Simulation summary

According to DFT-r2SCAN, the Mössbauer hyperfine parameters of 99Ru in InRuCsH6 in P312 has an isomer shift against Ru metal (Ru) of -0.19 mm/s, a quadrupole coupling (Ru) of -0.01 mm/s, a field gradient Vzz (Ru) of -0.107 ×10²¹ V/m² and a field gradient's asymmetry (Ru) of 0.00.

According to DFT-r2SCAN, a (100) slab of AlCa3P3 in Pnma (outermost layer P, subsurface Ca) has a tensile surface stress averaged over directions of 0.8 N/m.

According to DFT-HSE06, Pt3MgO8 in R-3m has a calculated band gap with spin-orbit coupling of 0.08 eV.

At the DFT-r2SCAN level, Pb2V3O18Se5 in Pnma shows a formation energy of -1.50 eV per atom.

At the HSE06+D3(BJ) level, GaIn3S4 in Cm shows a calculated band gap of 1.75 eV.

According to r²SCAN+rVV10, AlP (110) deposited on Si (110), lattice match 2 has a work of separation of 2.04 J/m², a shortest distance across of 2.30 Å and an interface dipole of -0.354 eV.

At the DFT-PBEsol level, NiMnGe in P6_3/mmc shows a magnetic moment of 0.87 μB per atom.

At the DFT-HSE06 level, a bismuth atom occupying a zirconium site in glassy Zr0.3333O0.6667 (mean over sites) (remark: this method missed its lab check; a learned potential made the glass) shows a vertical level above valence band (charge +1 to 0) of 3.20 eV, a vertical level below conduction band (charge +1 to 0) of 2.01 eV, a vertical level above valence band (charge 0 to +1) of 0.75 eV, a vertical level below conduction band (charge 0 to +1) of 4.46 eV, a vertical level above valence band (charge 0 to -1) of 2.61 eV and a vertical level below conduction band (charge 0 to -1) of 2.60 eV.

According to DFT-PBEsol, Hf2CSe in P6_3/mmc has an elastic constant C33 of 329.0 GPa, an elastic constant C44 of 148.6 GPa, a Poisson's ratio (Hill average) of 0.211, a longitudinal speed of sound in a polycrystal of 5.310 km/s, a transverse speed of sound in a polycrystal of 3.212 km/s and an elastic Debye temperature of 424.5 K.

At the DFT-PBEsol level, beryllium oxide in I4/m shows a formation energy of -2.73 eV per atom. As measured, BeO (wurtzite, P63mc) has a formation enthalpy of -609.6 kJ/mol (298 K).

According to r²SCAN+U, Ti3Na2Cl8 in C2/m has a magnetic moment of 0.15 μB per atom.

At the r²SCAN+rVV10 level, MgCd7Te8 in F-43m shows a rms displacement along one axis at 0 K (Mg) of 0.064 Å, a rms displacement along one axis at 0 K (Cd) of 0.049 Å and a rms displacement along one axis at 0 K (Te) of 0.043 Å.

At the r²SCAN+rVV10 level, RuO2 (101) deposited on BaMgF4 (010) (remark: this method failed a lab check: work of separation) shows a work of separation of 0.46 J/m².

According to SCAN+rVV10, a neutral O vacancy (site 5 of 5) in K2N2O5 in P1 (54-atom cell, from the pure elements) (remark: doubtful: it includes the strain energy of another functional's geometry) has a formation energy of 2.58 eV.

At the r²SCAN+U level, Mn2BaO3 in Immm shows a shear modulus of 51.1 GPa, a Young's modulus of 133 GPa, a Poisson ratio of 0.30, a density of 5.75 g/cm³, a hydrostatic bulk modulus of 111 GPa and a universal anisotropy index of 0.35.

According to DFT-HSE06, Ba2CuMgCr2F14 in C2/c has a calculated band gap of 4.43 eV.

At the DFT-r2SCAN level, In2Au8Y in C2/m shows a permittivity at 633 nm (ε1) of -9.3 and a permittivity at 633 nm (ε2) of 19.

According to DFT-r2SCAN, Ta13Zn14S15 in P-4m2 has a formation energy of -0.58 eV per atom.

According to DFT-r2SCAN, BaAgAl2 in R-3m has a states at the Fermi level of 0.43 per eV per atom.

At the r²SCAN with spin–orbit coupling level, holes in bismuth telluride in C2/m (remark: The undoped crystal's own electrons and holes change the coefficient by 10 μV/K or more up to 10¹⁹ per cm³ at 300 K, up to 10²⁰ at 600 K and up to 10²⁰ at 900 K, and the second set's often at heavier doping and lower temperature too. Those values, of which some even have their sign reversed, hang on the gap, and on giving electrons and holes the same relaxation time. r2SCAN usually makes a gap too narrow. HSE06 gives these bands a gap of 0.13 eV) shows a highest power factor over relaxation time (300 K) of 16 ×10¹⁰ W/(m K² s), a highest power factor over relaxation time (600 K) of 34 ×10¹⁰ W/(m K² s) and a highest power factor over relaxation time (900 K) of 44 ×10¹⁰ W/(m K² s).

According to DFT-r2SCAN, Ga3CuRh4La2 in P-4m2 has a plasma frequency of 3.05 eV, a rms Fermi velocity of 3.75 ×10⁵ m/s, a resistivity times mean free path of 21.4 ×10⁻¹⁶ Ω m², a lowest plasma frequency of 2.01 eV, a highest plasma frequency of 3.45 eV and a resistivity times mean free path along best axis of 16.8 ×10⁻¹⁶ Ω m².

At the DFT-HSE06 level, a (10-2) slab of BeNa2GeO4 in P2_1/c (outermost layer Na, subsurface O, from the bulk band edges) shows a surface ionization energy of 6.40 eV.

According to DFT-r2SCAN, YMgAuO3 in P21/m has a magnetic moment of 0.00 μB per atom.

At the DFT-r2SCAN level, W2FePt9 in P4/mmm shows a volume of 15.1 Å³ per atom.

According to r²SCAN+rVV10, amorphous Si92Mg8 oxynitride with 17% N (remark: a learned potential made the glass) has a density of 2.47 g/cm³.

According to DFT-HSE06, Sc3BiSe6 in C2/m has a calculated least direct gap of 2.53 eV, a calculated band gap with spin-orbit coupling of 1.56 eV and a density of 5.11 g/cm³.

At the r²SCAN+rVV10 level, Ag4GeTe4 in Cmcm shows a field gradient Vzz (Ge) of -0.86 ×10²¹ V/m², a field gradient's asymmetry (Ge) of 0.34, a quadrupole coupling size (Ge) of 4.09 MHz and a highest NQR line (Ge) of 0.674 MHz.

According to r²SCAN with HSE06 band edges, a missing oxygen atom in SmRbO2 in R-3m (in the growth that favours it most) (remark: further charges may be stable) has a formation energy with Fermi level in mid gap of 0.72 eV.

At the DFT-r2SCAN level, InTaRu2 in P4/mmm shows a unscreened plasma energy of free electrons of 2.15 eV, a least unscreened plasma energy over polarisations of 1.12 eV, a lowest plasmon of 14.12 eV, a sunlight absorbed by an opaque piece of 48 %, a daylight through a 10 nm film of 15 % and a width of hyperbolic range of 0.00 eV.

At the DFT-r2SCAN level, Pt2Pd4Mg2P in I4/mmm shows a nearest neighbours (Pt–P) of 2.20 Å, a nearest neighbours (Pd–P) of 2.21 Å and a nearest neighbours (Mg–Pt) of 2.94 Å.

According to DFT-HSE06, electrons trapped by the film itself in glassy La0.2Al0.2O0.6 (remark: this method missed its lab check; a learned potential made the glass) has a standard deviation over sites of the vertical level above valence band (charge -1 to 0) of 0.15 eV and a standard deviation over sites of the vertical level above valence band (charge -2 to -1) of 0.66 eV.

According to DFT-r2SCAN, Cu2Sr5 in C2/c has a formation energy of 0.02 eV per atom.